DFT results

r2SCAN meta-GGA predicts that Ho4Ni2InGe4 (C2/m) has a plasma frequency of 2.54 eV, a rms Fermi velocity of 4.11 ×10⁵ m/s, a resistivity times mean free path of 33.1 ×10⁻¹⁶ Ω m², a lowest plasma frequency of 2.15 eV, a highest plasma frequency of 2.93 eV and a resistivity times mean free path along best axis of 26.0 ×10⁻¹⁶ Ω m². r2SCAN+rVV10 predicts that the Li3SnGe2 (131) surface (Cmmm) has a work function of 4.1 eV. r2SCAN+rVV10 gives PdTeI2 (P-1) a field gradient Vzz (Te) of 43.5 ×10²¹ V/m² and a field gradient's asymmetry (Te) of 0.52. r2SCAN meta-GGA gives the Sr2CaSn5 (111) surface (Cmcm) (Ca termination above Sr) an outer atoms move out from slab middle (Ca) of -0.57 Å. r2SCAN+rVV10 gives Cd4TeSe3 (Pmm2) a bulk over shear modulus of 3.56, a longitudinal sound speed of 3.51 km/s, a transverse sound speed of 1.58 km/s, a mean sound speed of 1.79 km/s, a Debye temperature of 171 K and a minimum lattice thermal conductivity of 0.39 W/(m K). r2SCAN and r2SCAN+rVV10 gives HgCd2Se2S (Cmc21) a highest polar longitudinal frequency of 290 cm-1. HSE06+D3(BJ) predicts that Pt3SSe2Te3 (P3m1) has a lowest optical phonon at the zone centre (negative if imaginary) of 43.12 cm⁻¹. r2SCAN meta-GGA gives Cu2Cd Laves phase (P63/mmc) a resistivity at 300 K (a) of 6.5 μΩ cm and a resistivity at 300 K (c) of 8.0 μΩ cm. r2SCAN meta-GGA gives Sc3GeTe2 (C2/c) an absorption of a small sphere in water (400 to 700 nm) of 14 μm²/μm³ and an absorption of a small sphere in water (700 to 1350 nm) of 5.9 μm²/μm³. r2SCAN with HSE06 band edges predicts that Ge (111) with a Re3B overlayer (remark: this method failed its lab check) has an electron barrier of 0.49 eV and a hole barrier of 0.16 eV. HSE06 + SOC predicts that orthorhombic inverse perovskite Ca3SiO (Pnma) has a undoped Seebeck coefficient with scattering by density of states (600 K) of -104 μV/K and a undoped Seebeck coefficient with scattering by density of states (900 K) of -63 μV/K. r2SCAN meta-GGA predicts that Li4Ga (R-3m) has a states at the Fermi level of 0.31 per eV per atom. HSE06 hybrid DFT gives SrEuAl3O7 (Cmm2) a calculated least direct gap of 3.20 eV. r2SCAN+rVV10 predicts that the Mn6Co5Ni (001) surface (Immm) (18.0 Å film) has a density of states within about 0.2 eV of the Fermi level of 0.689 states/eV per atom, a spin polarisation near the Fermi level of 61.23 % and a largest spin moment on one atom of 3.719 μB. r2SCAN+rVV10 gives the (01-11) surface of BaSn2 (P-3m1) a surface energy of 0.6 J/m². PBEsol+D3 gives Ga4AsP2Bi (P-42m) an energy of formation of -0.2 eV per atom.